{"formula": "scheelite-type CaMoO4", "sg": "I4_1/a", "case": "-1.5% [110] uniaxial strain", "xc": "DFT-PBEsol", "frequency of the lowest Γ-point optical mode (negative values denote imaginary frequencies) [1/cm]": 102.3}
{"formula": "La2Rh4NiPdB2", "sg": "I4/mmm", "case": "+3% axial strain along [001] at fixed cross-section", "xc": "DFT (r2SCAN)", "frequency of the lowest Γ-point optical mode (negative values denote imaginary frequencies) [1/cm]": 40.53}
{"formula": "HfZrRh6", "sg": "P4/mmm", "xc": "PET-OMat-S (machine-learned potential)", "frequency of the lowest Γ-point optical mode (negative values denote imaginary frequencies) [1/cm]": 106.9}
{"formula": "SnPtSe4", "sg": "Imma", "xc": "PET-MAD-S 1.6 (machine-learned potential)", "frequency of the lowest Γ-point optical mode (negative values denote imaginary frequencies) [1/cm]": 61.20, "mean κ_lat (T = 300 K) [W m⁻¹ K⁻¹]": 7.230, "Tr(κL)/3 at 300 K with zero isotopic mass variance [W m⁻¹ K⁻¹]": 7.398}
{"formula": "HfW4Se10", "sg": "P-3m1", "xc": "r²SCAN+rVV10", "frequency of the lowest Γ-point optical mode (negative values denote imaginary frequencies) [1/cm]": 12.80}
{"formula": "GdVO4", "sg": "I41/a", "xc": "HSEsol", "frequency of the lowest Γ-point optical mode (negative values denote imaginary frequencies) [1/cm]": 116.7}
{"formula": "RuAl7", "sg": "P4/mmm", "xc": "PET-OMat-S (machine-learned potential)", "frequency of the lowest Γ-point optical mode (negative values denote imaginary frequencies) [1/cm]": 84.46}
{"formula": "VPt", "sg": "P4/mmm", "case": "(100) biaxial strain, ε = +3%", "xc": "vdW-DF2", "frequency of the lowest Γ-point optical mode (negative values denote imaginary frequencies) [1/cm]": 107.6}
{"formula": "YAgSn2S4", "sg": "P2/m", "case": "+1% [001] uniaxial strain", "xc": "DFT (r2SCAN)", "frequency of the lowest Γ-point optical mode (negative values denote imaginary frequencies) [1/cm]": -54.08}
{"formula": "TiTa4", "sg": "R-3m", "case": "(0001) biaxial strain, ε = -3.6%", "xc": "PET-OMAD-S (machine-learned potential)", "frequency of the lowest Γ-point optical mode (negative values denote imaginary frequencies) [1/cm]": 92.21}
{"formula": "CaGeN", "sg": "P4/nmm", "xc": "hybrid DFT (HSE06)", "frequency of the lowest Γ-point optical mode (negative values denote imaginary frequencies) [1/cm]": 130.9}
{"formula": "NbTa2W3", "sg": "P-3m1", "xc": "DFT-PBEsol", "frequency of the lowest Γ-point optical mode (negative values denote imaginary frequencies) [1/cm]": 137.6, "phonon-limited basal-plane resistivity at 300 K [uOhm cm]": 6.441, "phonon-induced electrical resistivity in the c direction at 300 K [uOhm cm]": 6.844, "e-ph coupling constant": 0.407, "300 K electron mean free path [nm]": 12.04}
{"formula": "TaNbO2Br4I2", "sg": "Cm", "xc": "rVV10", "frequency of the lowest Γ-point optical mode (negative values denote imaginary frequencies) [1/cm]": -90.13}
{"formula": "Cr3Al", "sg": "Pm-3n", "xc": "DFT (r2SCAN)", "frequency of the lowest Γ-point optical mode (negative values denote imaginary frequencies) [1/cm]": 172.5}
{"formula": "Fe3CoPt2", "sg": "P4/mmm", "xc": "DFT (r2SCAN)", "frequency of the lowest Γ-point optical mode (negative values denote imaginary frequencies) [1/cm]": 66.69}
{"formula": "CuBiZrS4", "sg": "Imma", "case": "at p = 1 GPa", "xc": "DFT-PBEsol", "frequency of the lowest Γ-point optical mode (negative values denote imaginary frequencies) [1/cm]": 37.94}
{"formula": "Sr3Sc2O5Se", "sg": "P4/mmm", "case": "fixed Sr3Sc2O5Te cell", "xc": "N12", "frequency of the lowest Γ-point optical mode (negative values denote imaginary frequencies) [1/cm]": -42.17, "average electronic part of the relative permittivity": 4.752, "long-wavelength index of refraction (isotropic average)": 2.180, "birefringence n∥ − n⊥ relative to the optic axis": -0.010}
{"formula": "Ca3As2P", "sg": "P-62m", "case": "+0.75% [0001] uniaxial strain", "xc": "DFT-PBEsol", "frequency of the lowest Γ-point optical mode (negative values denote imaginary frequencies) [1/cm]": 93.13}
{"formula": "Ba2ZnCd", "sg": "P4/mmm", "xc": "DFT-PBEsol", "frequency of the lowest Γ-point optical mode (negative values denote imaginary frequencies) [1/cm]": 30.14, "phonon-limited basal-plane resistivity at 300 K [uOhm cm]": 25.11, "phonon-induced electrical resistivity in the c direction at 300 K [uOhm cm]": 24.22, "e-ph coupling constant": 0.485, "300 K electron mean free path [nm]": 5.993}
{"formula": "TaPd2Al", "sg": "P4/mmm", "xc": "DFT (LDA)", "frequency of the lowest Γ-point optical mode (negative values denote imaginary frequencies) [1/cm]": 118.1}
{"formula": "Mg2BiSbO6", "sg": "R-3", "xc": "MACE-MPA-0 (machine-learned potential)", "frequency of the lowest Γ-point optical mode (negative values denote imaginary frequencies) [1/cm]": 85.22}
{"formula": "LiHfIrSi", "sg": "F-43m", "xc": "PET-MAD-S 1.6+D3(BJ) (machine-learned potential)", "frequency of the lowest Γ-point optical mode (negative values denote imaginary frequencies) [1/cm]": 164.7, "mean κ_lat (T = 300 K) [W m⁻¹ K⁻¹]": 5.767, "Tr(κL)/3 at 300 K with zero isotopic mass variance [W m⁻¹ K⁻¹]": 5.837}
{"formula": "Ga4AlN5", "sg": "R3m", "xc": "GFN1-xTB (tight binding)", "frequency of the lowest Γ-point optical mode (negative values denote imaginary frequencies) [1/cm]": 63.96}
{"formula": "TaNi2Pb", "sg": "Fm-3m", "xc": "DFT (LDA)", "frequency of the lowest Γ-point optical mode (negative values denote imaginary frequencies) [1/cm]": 111.7}
{"formula": "TiFeCoSi", "sg": "F-43m", "xc": "BEEF-vdW", "frequency of the lowest Γ-point optical mode (negative values denote imaginary frequencies) [1/cm]": 242.7}
{"formula": "Ba2GaSe4", "sg": "P2_1/c", "xc": "DFT-PBEsol", "frequency of the lowest Γ-point optical mode (negative values denote imaginary frequencies) [1/cm]": 21.72}
{"formula": "CuSn4", "sg": "Ccce", "case": "+2% axial strain along [010] at fixed cross-section", "xc": "PET-MAD-S 1.6 (machine-learned potential)", "remark": "doubtful", "frequency of the lowest Γ-point optical mode (negative values denote imaginary frequencies) [1/cm]": 29.98}
{"formula": "Zr2MoSi6", "sg": "C222", "xc": "DFT-PBEsol", "frequency of the lowest Γ-point optical mode (negative values denote imaginary frequencies) [1/cm]": 118.8, "e-ph coupling constant": 0.253, "300 K electron mean free path [nm]": 12.66}
{"formula": "AlB7N8", "sg": "P3m1", "case": "(0001) biaxial strain, ε = +0.5%", "xc": "DFT (r2SCAN)", "frequency of the lowest Γ-point optical mode (negative values denote imaginary frequencies) [1/cm]": 135.5, "mean κ_lat (T = 300 K) [W m⁻¹ K⁻¹]": 235.2, "in-plane (⊥ c) lattice thermal conductivity at 300 K [W m⁻¹ K⁻¹]": 297.9, "κL along the c axis at 300 K [W m⁻¹ K⁻¹]": 109.8, "Tr(κL)/3 at 300 K with zero isotopic mass variance [W m⁻¹ K⁻¹]": 312.5}
{"formula": "Cd5Se3Te2", "sg": "Imm2", "xc": "PET-OMAD-S+D3(BJ) (machine-learned potential)", "frequency of the lowest Γ-point optical mode (negative values denote imaginary frequencies) [1/cm]": 26.10}
{"formula": "Be2CdZn2S5", "sg": "R3m", "xc": "MACE-MPA-0 (machine-learned potential)", "frequency of the lowest Γ-point optical mode (negative values denote imaginary frequencies) [1/cm]": 43.10}
{"formula": "Ta2NbRu", "sg": "P4/mmm", "case": "(100) plane strained biaxially by -2.25%, remaining dimensions unchanged", "xc": "DFT (r2SCAN)", "frequency of the lowest Γ-point optical mode (negative values denote imaginary frequencies) [1/cm]": 130.1}